We ran bond-order (force field) on SC16 GaAs in Pa-3 and found that its energy relative to zinc blende is 200.1 meV atom⁻¹.